Calculated properties

1. Cl6 Fr2 Ga1 In1 [Fm-3m, no. 225]: HSE06 calculated VBM–CBM gap 2.4 eV
2. S1 Sc2 Se1 [R-3m, no. 166]: HSE06 calculated VBM–CBM gap 0.0 eV